Simulation summary

| Crystal | Symmetry | Case | Method | Remark | Result | observed |
|---|---|---|---|---|---|---|
| C3H6BiN9O | P21/c | - | r2SCAN+rVV10 shifted to the HSE06 gap | - | long-wavelength limit of the optical refractive index n_∞ 2.01; optical permittivity ε_opt 4.04; refractive index at 589 nm 2.10; birefringence Δn at long wavelengths 0.575; birefringence at 589 nm 0.658; Abbe number 15 | - |
| monoclinic Cd2Sn2As2BiSb | C2, monoclinic | uniaxial ε_[100] = +2.4%, ε_⊥ = 0 | PBEsol | - | strain energy 3.627 meV/atom; uniaxial normal stress (compression negative) 1.520 GPa | - |
| FeVO3 | R-3 | - | r2SCAN+U | - | bulk modulus B 218 GPa | - |
| tetragonal intermetallic Zr2CrPt9 | P4/mmm, tetragonal | - | r2SCAN | - | bulk modulus B 235 GPa | - |
| orthorhombic sodium copper niobium sulfide NaCu2NbS4 | Ama2, orthorhombic | - | r2SCAN | - | optical permittivity ε_opt 4.80; refractive index 2.19; optical anisotropy Δn 0.305; below-gap reflectance 0.139; clamped-ion polarisability 25.5 Å³ per formula unit; highest infrared-active longitudinal optical mode frequency 471 cm-1 | - |
| monoclinic Ge3As2P | C2/m, monoclinic | - | HSE06 + spin-orbit coupling | - | S (undoped, highest-σ direction, 600 K) 555 μV/K; S (undoped, highest-σ direction, 900 K) 349 μV/K; undoped Seebeck coefficient along the second-best conducting direction at 600 K -218 μV/K; undoped Seebeck coefficient along the second-best conducting direction at 900 K -164 μV/K; thermopower S at 600 K (undoped, direction of third-highest electrical conductivity) -913 μV/K; thermopower S at 900 K (undoped, direction of third-highest electrical conductivity) -696 μV/K | - |
| Ti2Fe2Rh2InGa | P-4m2 | - | r2SCAN | - | AFM ordering temperature (T_N) 538 K; T_MF 654 K; θ_CW -377 K; spin-wave bandwidth 252 meV; fastest spin-wave speed 68 km/s | - |
| hexagonal vanadium(II) selenide | P63/mmc, hexagonal | -2.4% equibiaxial strain in (0001), other strain components zero | PBEsol | not the ground state; without LO-TO splitting | highest phonon wavenumber at q = 0 (without LO–TO splitting) 271 cm-1 | - |
| orthorhombic intermetallic LaVAl2 | Pmmn, orthorhombic | - | r2SCAN | - | D_calc 4.57 g/cc; cohesive energy per atom 4.32 eV atom⁻¹; total density of states (TDOS) at E_F 0.573 per eV per atom | - |
| monoclinic potassium sodium copper chloride K2NaCu2Cl6 | C2/m, monoclinic | - | r2SCAN+U+rVV10 | - | average Bader volume of K 22.3 Å^3; average Bader volume of Na 8.9 Å^3; average Bader volume of Cu 15.5 Å^3; average Bader volume of Cl 33.2 Å^3 | - |
| monoclinic ordered Cu2Al0.5Ga0.5S3 | Cm, monoclinic | - | PBEsol | - | D(E) averaged from about 0.4 eV below to about 0.4 eV above E_F 0.491 states/eV per atom | - |
| P41212 SiO2(101) on Cmc21 Si2N2O(010) | - | - | r2SCAN+rVV10 | - | ideal work of separation (W_sep) 2.95 J m⁻²; shortest interfacial contact distance 1.58 Å; interface dipole 2.48 eV | - |
| tetragonal intermetallic FeCoPtNi | I-4m2, tetragonal | neutral Ni-on-Co antisite (Ni_Co), periodic cell with 32 atoms | r2SCAN | - | D(E) averaged from about 0.4 eV below to about 0.4 eV above E_F 0.683 states/eV per atom; spin polarization ratio near the Fermi energy -59.34 %; net spin magnetisation per cell 46.98 μB; largest local spin magnetic moment μ_spin 3.169 μB | - |
| hexagonal titanium germanide Ti2Ge | P-62m, hexagonal | - | r2SCAN | - | real part of the dielectric function at 633 nm -4.7; imaginary permittivity ε″ at 633 nm 16 | - |
| BaSc2Si3O10 | P21/m | holes | r2SCAN + spin-orbit coupling | The holes are so heavy that they may hop rather than move in bands, which the calculation assumes | absolute Seebeck coefficient S(T = 300 K) at doping level N = 1e+18 cm⁻³ 703 μV/K; absolute Seebeck coefficient S(T = 300 K) at doping level N = 1e+19 cm⁻³ 505 μV/K; absolute Seebeck coefficient S(T = 300 K) at doping level N = 1e+20 cm⁻³ 309 μV/K; absolute Seebeck coefficient S(T = 300 K) at doping level N = 1e+21 cm⁻³ 126 μV/K | - |
| tetragonal titanium tin oxide TiSnO4 (110) | P-421m, tetragonal | slab: large | the study of adsorption in HSE06+D4 (starting from r2SCAN's structures) | - | energy of adsorption of CO from the D4-corrected HSE06 hybrid functional -0.62 eV | - |
| orthorhombic GaLiSeS | I212121, orthorhombic | (001)-plane biaxial strain: -1.5% | CHGNet 0.3.0 (machine-learned potential) | - | lowest Γ-point phonon frequency excluding acoustic modes (imaginary reported as negative) 41.74 cm-1 | - |
| melt-quenched amorphous Se-Ge (22 at.% Ge, balance Se) | - | - | r2SCAN+rVV10 | a learned potential made the glass | material density 4.185 g/cc; modulus of elasticity 13.141 GPa; average coordination number 2.440; mean bond length 2.375 Å; formation energy per atom -0.116 eV atom⁻¹ | - |
| monoclinic tungsten diarsenide | C2/m, monoclinic | Sb on the As site (Sb_As) (8-fold site), 1 out of 24 | r2SCAN | - | D(E) averaged from about 0.4 eV below to about 0.4 eV above E_F 0.379 states/eV per atom | - |
| Na4Mn3TaS8 | R-3m | - | r2SCAN | - | DOS at E_F 0.33 per eV per atom | - |
| cubic intermetallic MoFe5 | F-43m, cubic | - | r2SCAN | - | stiffness coefficient c11 235 GPa; stiffness coefficient c12 112 GPa; stiffness coefficient c44 111 GPa | - |
| monoclinic protactinium plutonium zirconium nitride Pa2Pu3ZrN6 | C2/m, monoclinic | - | r2SCAN | - | Pa 6d contribution to N(E_F) in states per eV per Pa atom 0.17; Pa 5f contribution to N(E_F) in states per eV per Pa atom 0.55; Pu 6d contribution to N(E_F) in states per eV per Pu atom 0.24; Pu 5f contribution to N(E_F) in states per eV per Pu atom 0.32; Zr 4d contribution to N(E_F) in states per eV per Zr atom 0.48; N 2p contribution to N(E_F) in states per eV per N atom 0.028 | - |
| orthorhombic carborundum | Imm2, orthorhombic | (100)-plane biaxial strain: +0.8% | PBEsol | - | lowest Γ-point phonon frequency excluding acoustic modes (imaginary reported as negative) 248.1 cm-1; mean phonon thermal conductivity κ_ph at a temperature of 300 K 190.3 W/(m·K); lattice thermal conductivity (κ_xx + κ_yy + κ_zz)/3 at 300 K with one isotope per element 206.0 W/(m·K) | unstrained SiC (6H, P63mc): thermal conductivity = 4.9 W/(cm K) (300 K) |
| rhombohedral intermetallic Pd4Cu3 | R3, rhombohedral | - | SevenNet-0 (machine-learned potential) | - | heat of formation -0.1 eV atom⁻¹ | - |
| fluorite-type lutetium dihydride | Fm-3m, cubic | - | SCAN | - | heat of formation -0.8 eV atom⁻¹ | formation enthalpy = -49.5 kcal/mol (from dissociation pressures) |
| tetragonal intermetallic Mo7Ag | P4/mmm, tetragonal | - | EAM (force field) | - | lowest Γ-point phonon frequency excluding acoustic modes (imaginary reported as negative) 137.8 cm-1 | - |
| AgSn2Sb | R-3m | - | r2SCAN+rVV10 | - | free-carrier plasma frequency 7.11 eV; rms electron group velocity at E_F 11.3 ×10⁵ m/s; λ × ρ_0 11.8 ×10⁻¹⁶ Ω m²; minimum plasma frequency 6.92 eV; largest intraband plasma frequency 7.48 eV; product of bulk resistivity and mean free path (ρ_0λ) along the optimal axis 11.0 ×10⁻¹⁶ Ω m² | - |
| monoclinic titanium tantalum vanadium silicide TiTa2VSi8 | C2, monoclinic | neutral Si-site vacancy (v_Si) (next to 4 Si, 2 Ta, 1 Ti and 1 V), periodic cell with 36 atoms | r2SCAN+SOC | - | D(E) averaged from about 0.4 eV below to about 0.4 eV above E_F 0.402 states/eV per atom | - |
| Zr6TiPd | I4/mmm | - | r2SCAN | - | nearest-neighbour Zr–Pd distance 2.94 Å; nearest-neighbour Zr–Ti distance 2.94 Å; shortest Zr–Zr distance 3.08 Å | - |
| trigonal barium scandium americium oxide Ba3Sc2AmO9 | P-3m1, trigonal | - | r2SCAN | - | average electron effective mass 8.80 m₀ | - |
| monoclinic intermetallic Co2Pd3Ni4 | C2/m, monoclinic | - | PBEsol+DMFT | - | largest long-lived d-shell local moment in the paramagnetic state 1.642 μB; max. instantaneous d moment 1.894 μB | - |
| monoclinic potassium iron fluoride K2FeF6 | C2/m, monoclinic | - | r2SCAN + spin-orbit coupling | - | magnetization due to electron spin 0.37 T | - |